AgAlMoTi [Pmmm] was studied in HSE06, where its density of states within about 0.2 eV of the Fermi level equals 0.345 states/eV per atom and its mean Fermi velocity equals 3.883 10⁵ m/s.
AlCTi2 [R-3m] ((11-20) plane strained biaxially by -1%) was studied in r²SCAN, where its density of states within about 0.2 eV of the Fermi level equals 0.322 states/eV per atom, its mean Fermi velocity equals 4.384 10⁵ m/s, its energy relative to the unstrained cell equals 3.005 meV/atom and its mean in-plane stress, positive in tension equals -3.482 GPa.
Within HSE06, Ga2Se2Te [Immm] (on the lattice of Sc2Se2Te) is found to have a density of states within about 0.2 eV of the Fermi level of 0.237 states/eV per atom.
Al3Bi2P [P3m1] (fixed Al3PSb2 cell) was studied in PBEsol, where its density of states within about 0.2 eV of the Fermi level equals 0.061 states/eV per atom.
Within PBEsol, Al3Nb4 [I4/mmm] ((001) plane strained biaxially by -1.5%) is found to have a density of states within about 0.2 eV of the Fermi level of 0.950 states/eV per atom, an energy relative to the unstrained cell of 6.687 meV/atom and a mean in-plane stress, positive in tension of -3.926 GPa.
The (100) surface of SrPt2GaAl [I-4m2] (4.2 Å film) was studied in HSE06 (remark: doubtful), where its density of states within about 0.2 eV of the Fermi level equals 0.500 states/eV per atom.
Within rMS-RPBEl, AgCuSnZr [F-43m] (fixed ZrRhCuSn cell) is found to have a density of states within about 0.2 eV of the Fermi level of 0.421 states/eV per atom and a mean Fermi velocity of 4.890 10⁵ m/s.
Within WC, AlFe2Ge [Fm-3m] is found to have a density of states within about 0.2 eV of the Fermi level of 0.885 states/eV per atom, a mean Fermi velocity of 2.998 10⁵ m/s and a largest spin moment on one atom of 0.000 μB.
CoO2Pt delafossite (under +1.5% shear between [1-100] and [11-20]) was studied in HSE06, where its density of states within about 0.2 eV of the Fermi level equals 0.063 states/eV per atom, its energy relative to the unstrained cell equals 0.275 meV/atom and its shear stress equals 0.819 GPa.
Within PBEsol, GeMn2Pd3 [P-3m1] (at a pressure of 6 GPa) is found to have a density of states within about 0.2 eV of the Fermi level of 0.508 states/eV per atom, a spin polarisation near the Fermi level of -27.03 %, an elastic constant C11 of 278.8 GPa, an elastic constant C12 of 164.8 GPa, an elastic constant C13 of 127.7 GPa and an elastic constant C33 of 320.0 GPa.
Within rev-vdW-DF2, MgOY3 [Pm-3m] is found to have a density of states within about 0.2 eV of the Fermi level of 0.611 states/eV per atom.
MgPdRhY [F-43m] was studied in r²SCAN, where its density of states within about 0.2 eV of the Fermi level equals 0.456 states/eV per atom, its mean Fermi velocity equals 4.789 10⁵ m/s, its Drude plasma energy (mean over directions) equals 4.610 eV and its resistivity times mean free path, ρλ (mean over directions) equals 12.71 10⁻¹⁶ Ω m².